Simulation summary

compound, symmetry, case, method, remark, result
zirconium disulphide, "R-3m, no. 166", hole carriers, HSE06 + SOC, -, Seebeck coefficient at 900 K (doping 1e+18 per cm³) 705 μV/K; Seebeck coefficient at 900 K (doping 1e+19 per cm³) 507 μV/K; Seebeck coefficient at 900 K (doping 1e+20 per cm³) 310 μV/K; Seebeck coefficient at 900 K (doping 1e+21 per cm³) 133 μV/K
Na5GaGe2, P21/m, electrons, HSE06 + SOC, -, Seebeck coefficient at 900 K (doping 1e+18 per cm³) -198 μV/K; Seebeck coefficient at 900 K (doping 1e+19 per cm³) -217 μV/K; Seebeck coefficient at 900 K (doping 1e+20 per cm³) -142 μV/K
BeAl2SiN4, I-42m, holes, r2SCAN + SOC, -, Seebeck coefficient at 900 K (doping 1e+18 per cm³) 867 μV/K; Seebeck coefficient at 900 K (doping 1e+19 per cm³) 669 μV/K; Seebeck coefficient at 900 K (doping 1e+20 per cm³) 471 μV/K; Seebeck coefficient at 900 K (doping 1e+21 per cm³) 274 μV/K
CaAu2SnSe4, I222, electrons, r2SCAN + SOC, -, Seebeck coefficient at 900 K (doping 1e+18 per cm³) -629 μV/K; Seebeck coefficient at 900 K (doping 1e+19 per cm³) -434 μV/K; Seebeck coefficient at 900 K (doping 1e+20 per cm³) -249 μV/K; Seebeck coefficient at 900 K (doping 1e+21 per cm³) -106 μV/K
In3AsTe3, Cm, electrons, HSE06 + SOC, -, Seebeck coefficient at 900 K (doping 1e+18 per cm³) -188 μV/K; Seebeck coefficient at 900 K (doping 1e+19 per cm³) -167 μV/K; Seebeck coefficient at 900 K (doping 1e+20 per cm³) -92 μV/K
Cd2GeAs4, "Pnma, no. 62", conduction-band electrons, r2SCAN + SOC, "The undoped crystal's own electrons and holes change the coefficient by 10 μV/K or more up to 10¹⁸ per cm³ at 600 K and up to 10¹⁹ at 900 K, and the second set's often at heavier doping and lower temperature too. Those values hang on the gap, and on giving electrons and holes the same relaxation time. r2SCAN usually makes a gap too narrow. HSE06 gives these bands a gap of 0.66 eV", Seebeck coefficient at 900 K (doping 1e+18 per cm³) -187 μV/K; Seebeck coefficient at 900 K (doping 1e+19 per cm³) -305 μV/K; Seebeck coefficient at 900 K (doping 1e+20 per cm³) -200 μV/K; Seebeck coefficient at 900 K (doping 1e+21 per cm³) -59 μV/K
CaTe2F10, C2/c, holes, HSE06 + SOC, -, Seebeck coefficient at 900 K (doping 1e+18 per cm³) 834 μV/K; Seebeck coefficient at 900 K (doping 1e+19 per cm³) 636 μV/K; Seebeck coefficient at 900 K (doping 1e+20 per cm³) 438 μV/K; Seebeck coefficient at 900 K (doping 1e+21 per cm³) 244 μV/K
Bi2GeSe4, "R3m, no. 160", conduction-band electrons, r2SCAN + SOC, "The undoped crystal's own electrons and holes change the coefficient by 10 μV/K or more up to 10¹⁹ per cm³ at 300 K, up to 10²⁰ at 600 K and up to 10²⁰ at 900 K, and the second set's often at heavier doping and lower temperature too. Those values, of which some even have their sign reversed, hang on the overlap, and on giving electrons and holes the same relaxation time. r2SCAN can close a real gap. HSE06 gives these bands a gap of 0.03 eV", Seebeck coefficient at 900 K (doping 1e+18 per cm³) -7 μV/K; Seebeck coefficient at 900 K (doping 1e+19 per cm³) -14 μV/K; Seebeck coefficient at 900 K (doping 1e+20 per cm³) -71 μV/K; Seebeck coefficient at 900 K (doping 1e+21 per cm³) -95 μV/K
SrZrGe2O7, "C2, no. 5", hole carriers, HSE06 + SOC, -, Seebeck coefficient at 900 K (doping 1e+18 per cm³) 821 μV/K; Seebeck coefficient at 900 K (doping 1e+19 per cm³) 623 μV/K; Seebeck coefficient at 900 K (doping 1e+20 per cm³) 425 μV/K; Seebeck coefficient at 900 K (doping 1e+21 per cm³) 229 μV/K
RbBe2F5, C2, holes, r2SCAN + SOC, "The holes are so heavy that they may hop rather than move in bands, which the calculation assumes", Seebeck coefficient at 900 K (doping 1e+18 per cm³) 915 μV/K; Seebeck coefficient at 900 K (doping 1e+19 per cm³) 717 μV/K; Seebeck coefficient at 900 K (doping 1e+20 per cm³) 518 μV/K; Seebeck coefficient at 900 K (doping 1e+21 per cm³) 320 μV/K
Mg4SnGe (magnesium tin germanide), "R-3m, no. 166", conduction-band electrons, r2SCAN + SOC, "The undoped crystal's own electrons and holes change the coefficient by 10 μV/K or more up to 10¹⁹ per cm³ at 300 K, up to 10¹⁹ at 600 K and up to 10²⁰ at 900 K, and the second set's often at heavier doping and lower temperature too. Those values hang on the gap, and on giving electrons and holes the same relaxation time. r2SCAN usually makes a gap too narrow. HSE06 gives these bands a gap of 0.13 eV", Seebeck coefficient at 900 K (doping 1e+18 per cm³) -74 μV/K; Seebeck coefficient at 900 K (doping 1e+19 per cm³) -99 μV/K; Seebeck coefficient at 900 K (doping 1e+20 per cm³) -204 μV/K; Seebeck coefficient at 900 K (doping 1e+21 per cm³) -116 μV/K
thulium oxysulfide, "P-3m1, no. 164", conduction-band electrons, r2SCAN + SOC, -, Seebeck coefficient at 900 K (doping 1e+18 per cm³) -662 μV/K; Seebeck coefficient at 900 K (doping 1e+19 per cm³) -465 μV/K; Seebeck coefficient at 900 K (doping 1e+20 per cm³) -272 μV/K; Seebeck coefficient at 900 K (doping 1e+21 per cm³) -114 μV/K
CsAu3S2 (cesium gold sulfide), "P-3m1, no. 164", conduction-band electrons, r2SCAN + SOC, -, Seebeck coefficient at 900 K (doping 1e+18 per cm³) -665 μV/K; Seebeck coefficient at 900 K (doping 1e+19 per cm³) -468 μV/K; Seebeck coefficient at 900 K (doping 1e+20 per cm³) -282 μV/K; Seebeck coefficient at 900 K (doping 1e+21 per cm³) -127 μV/K
petedunnite (CaZnSi2O6), "C2/c, no. 15", conduction-band electrons, r2SCAN + SOC, -, Seebeck coefficient at 900 K (doping 1e+18 per cm³) -526 μV/K; Seebeck coefficient at 900 K (doping 1e+19 per cm³) -329 μV/K; Seebeck coefficient at 900 K (doping 1e+20 per cm³) -149 μV/K
vacancy-ordered double perovskite caesium zirconium chloride, -, conduction-band electrons, r2SCAN + SOC, -, Seebeck coefficient at 900 K (doping 1e+18 per cm³) -819 μV/K; Seebeck coefficient at 900 K (doping 1e+19 per cm³) -620 μV/K; Seebeck coefficient at 900 K (doping 1e+20 per cm³) -422 μV/K; Seebeck coefficient at 900 K (doping 1e+21 per cm³) -222 μV/K
dizinc titanate, "Fd-3m, no. 227", hole carriers, HSE06 + SOC, -, Seebeck coefficient at 900 K (doping 1e+18 per cm³) 828 μV/K; Seebeck coefficient at 900 K (doping 1e+19 per cm³) 630 μV/K; Seebeck coefficient at 900 K (doping 1e+20 per cm³) 433 μV/K; Seebeck coefficient at 900 K (doping 1e+21 per cm³) 245 μV/K